Calculations on FrAg2CuSe2 (C2/m, monoclinic) with DFT-r2SCAN yield a cell volume per atom of 33.5 Å^3/atom.
Calculations on ZrRhPdCu (Pmmm, orthorhombic) with DFT-r2SCAN yield a cell volume per atom of 15.1 Å^3/atom.